Computed values

## La2O2(CN2) (P-3m1)
GGA-PBE results
total spin moment per formula unit: 0.00 μB

## BaSiBi (P6_3/mmc, hexagonal)
r²SCAN results
total spin moment per formula unit: 0.00 μB

## La6(B3O9)(BO3)3 (Pm, monoclinic)
r²SCAN results
total spin moment per formula unit: 0.00 μB

## Na4FeO3 (Cc, monoclinic)
LDA+U results
remark: other calculations of this phase find no net moment
total spin moment per formula unit: 4.0 μB

## MoO2 (Pa-3, cubic)
GGA-PBEsol results
remark: another spin order may be lower
total spin moment per formula unit: 1.82 μB

## Cu2MgAl3PS5 (R3m, rhombohedral)
r²SCAN results
total spin moment per formula unit: 0.00 μB

## K2Pb2Se3 (R3, rhombohedral)
GGA-PBEsol results
total spin moment per formula unit: 0.00 μB

## CaNiAl2 (Cmcm, orthorhombic)
GGA-PBEsol results
total spin moment per formula unit: 0.00 μB